LaY₃Al₂ (No. 26)
functional: r²SCAN
energy above the hull (EAH): 26 meV per atom
E_coh per atom: 4.22 eV/atom
DOS at EF: 0.84 per eV per atom
bare electronic specific heat coefficient γ: 11.88 mJ/(mol K²)
density: 4.58 g/cm3

Pt₃Ir₂Co₅ (No. 156), (0001) in-plane biaxial strain of +2.25%
functional: PBEsol+DMFT
electronic heat capacity coefficient: 178.5 mJ/(mol K²)

NdHo3S6 (P21/m)
functional: r²SCAN
phonon entropy Sph(50 K): 35 J/(mol K)
phonon entropy Sph(100 K): 106 J/(mol K)
phonon entropy Sph(200 K): 232 J/(mol K)
phonon entropy Sph(298 K): 321 J/(mol K)
phonon entropy Sph(600 K): 488 J/(mol K)
phonon entropy Sph(1000 K): 614 J/(mol K)

MgNiAl₄ (No. 63)
functional: r²SCAN
energy above the hull (EAH): 29 meV per atom
E_coh per atom: 3.71 eV/atom
DOS at EF: 0.30 per eV per atom
bare electronic specific heat coefficient γ: 4.20 mJ/(mol K²)
density: 3.26 g/cm3

V₉Ir (No. 12)
functional: PBEsol+DMFT
electronic heat capacity coefficient: 35.77 mJ/(mol K²)

MgGeAsP (No. 24)
functional: r²SCAN
isotropically averaged linear thermal expansion coefficient (TEC) at 300 K: 4.540 ppm/K
mean Gruneisen parameter ⟨γ⟩ (300 K): 0.559
heat capacity Cp at 300 K: 89.56 J/(mol K)
S_298.15: 114.00 J/(mol K)

K₂Mg₃S₄ (No. 13), element: K
functional: a learned potential, harmonic, at constant volume, without any electrons' part, on a structure that the potential relaxed and DFT didn't
harmonic heat capacity at 298 K by a learned potential: 202.5 J/(mol K)

tetragonal SrCuO₂
functional: PBEsol+DMFT
electronic heat capacity coefficient: 2.828 mJ/(mol K²)

MnFe2Co3 (P4/mmm)
functional: r²SCAN
phonon entropy Sph(50 K): 3.6 J/(mol K)
phonon entropy Sph(100 K): 28.2 J/(mol K)
phonon entropy Sph(200 K): 93.0 J/(mol K)
phonon entropy Sph(298 K): 143.4 J/(mol K)
phonon entropy Sph(600 K): 241.8 J/(mol K)
phonon entropy Sph(1000 K): 316.8 J/(mol K)

(100) SrCo₂PAs surface (No. 107), 3.8 Å slab
functional: PBEsol+DMFT
electronic heat capacity coefficient: 35.650 mJ/(mol K²)

LaFeNi₄ (No. 187)
functional: r²SCAN
energy above the hull (EAH): 46 meV per atom
E_coh per atom: 4.70 eV/atom
DOS at EF: 0.66 per eV per atom
bare electronic specific heat coefficient γ: 9.42 mJ/(mol K²)
density: 8.27 g/cm3

LaRhCuSn2 (P21/m)
functional: r²SCAN
energy above the hull (EAH): 9 meV per atom
E_coh per atom: 4.62 eV/atom
DOS at EF: 0.49 per eV per atom
bare electronic specific heat coefficient γ: 5.75 mJ/(mol K²)
density: 8.28 g/cm3
formation enthalpy with spin-orbit coupling: -0.665 eV/atom

SrMnO₄ (No. 14)
functional: r2SCAN+U
isochoric heat capacity CV at T = 50 K: 28.8 J/(mol K)
isochoric heat capacity CV at T = 100 K: 61.8 J/(mol K)
isochoric heat capacity CV at T = 200 K: 96.0 J/(mol K)
isochoric heat capacity CV at T = 298 K: 113.4 J/(mol K)
isochoric heat capacity CV at T = 600 K: 136.8 J/(mol K)
isochoric heat capacity CV at T = 1000 K: 144.6 J/(mol K)

NbGe₂ (No. 139)
functional: PBEsol
lowest optical phonon frequency at Γ (imaginary shown as negative): 166.4 cm-1
isotropically averaged linear thermal expansion coefficient (TEC) at 300 K: 9.390 ppm/K
linear thermal expansivity normal to the c-axis at 300 K: 9.374 ppm/K
linear thermal expansivity along c at 300 K: 9.422 ppm/K
mean Gruneisen parameter ⟨γ⟩ (300 K): 1.778
heat capacity Cp at 300 K: 72.18 J/(mol K)

LiLa₂PtO₆ (No. 14)
functional: r²SCAN
energy above the hull (EAH): 0.0 meV per atom
E_coh per atom: 5.69 eV/atom
DOS at EF: 0.35 per eV per atom
bare electronic specific heat coefficient γ: 8.2 mJ/(mol K²)
density: 7.73 g/cm3
formation enthalpy with spin-orbit coupling: -2.487 eV/atom

Co5NiIn2 (I4/mmm)
functional: PBEsol+DMFT
electronic heat capacity coefficient: 197.60 mJ/(mol K²)